DFT results

Task: estimate the r²SCAN result for Ba3Pd8Ag intermetallic (R3m).
Answer: shortest Pd–Pd distance 2.73 Å, shortest Pd–Ag bond length 2.96 Å and shortest Ba–Pd bond length 3.11 Å

Task: estimate the r2SCAN+rVV10 result for ReHfS2Te2 (P3m1).
Answer: formation energy per atom -0.62 eV atom⁻¹

Task: estimate the GAM result for CdZn7 intermetallic (Fm-3m).
Answer: V/N 16.9 Å³/atom

Q: What does r2SCAN shifted to the HSE06 gap give for ScBaSe2F (P4/mmm)?
A: The n_∞ is 2.41, the ε_inf is 5.82, the refractive index at a wavelength of 589 nm is 2.70, the long-wavelength Δn is 0.439, the birefringence Δn at 589 nm is 0.722 and the E_onset (direct absorption, α = 1/μm) is 2.23 eV.

Task: estimate the r²SCAN result for Rb2CuCl4·2H2O (P42/mnm).
Answer: electron DOS mass m_de 17 m_0, effective density of states at the conduction band edge at 300 K 1.8e+21 per cm³, splitting between the lowest CB and the next like-spin CB 0.00 eV, energy of the opposite-spin conduction band minimum above the CBM 3.55 eV, hole effective mass m_p* 2.4 m_0 and hole density-of-states effective mass 1.3 m_0

Task: estimate the r²SCAN result for Zr3Cu2Al4 intermetallic (C2/m).
Answer: L* 74, a* value 0.00, yellowness (b*) 6 and CIELAB chroma 6

Q: What does r2SCAN+rVV10 give for Mg2SiSe4 (Pnma)?
A: The net magnetization is 0.00 μB/atom.

Q: What does GGA-PBEsol give for the calcium gold zinc antimonide Ca3Au2Zn2Sb4 (P-3m1) (+2.4% equibiaxial strain in (0001))?
A: The DOS near E_F (about ±0.4 eV) is 0.150 states/eV per atom, the energy difference ΔE with respect to the unstrained lattice is 11.26 meV per atom and the average in-plane normal stress (+ tensile, − compressive) is 3.018 GPa.